compound	symmetry	functional	volume of the unit cell (Z = 4) [Å³]	volume per atom [Å³]
In₂Ir₆B	Fm3̄m	r²SCAN	526.3	14.62